Computed values

r²SCAN+rVV10 run on PdIn2Se4 [I4/mmm] finished: total spin moment per formula unit = 0.00 μB
r²SCAN+rVV10 run on SnSiF [P-1] finished: total spin moment per formula unit = 0.00 μB
r²SCAN+rVV10 run on Mg2SnPBr3 [P-3m1] finished: total spin moment per formula unit = 0.00 μB
r²SCAN+U run on U2O3 [P-3m1] finished: total spin moment per formula unit = 0.00 μB
r²SCAN+rVV10 run on InAlN2 [I-42d] finished: total spin moment per formula unit = 0.00 μB
PBE run on FeSi [F-43m] (remark: another spin order may be lower) finished: total spin moment per formula unit = 0.99 μB
r²SCAN+rVV10 run on Ni3Se4 [Fd-3m] finished: total spin moment per formula unit = 0.45 μB
r²SCAN run on Nb5Se4 [I4/m] finished: total spin moment per formula unit = 0.00 μB
r²SCAN+rVV10 run on Th2Pd2Se [I4/mmm] finished: total spin moment per formula unit = 0.00 μB
r²SCAN run on SrGdFe4C4 [P4/mmm] finished: total spin moment per formula unit = 6.79 μB
r²SCAN+rVV10 run on CsGe2F7 [P2] finished: total spin moment per formula unit = 0.00 μB
r²SCAN run on LiScCu2P2 [P-3m1] finished: total spin moment per formula unit = 0.00 μB
OFR2 run on CaCrF6 [Fm-3m] finished: total spin moment per formula unit = 2.0 μB
PBEsol run on filled skutterudite ThFe4P12 finished: total spin moment per formula unit = 0.00 μB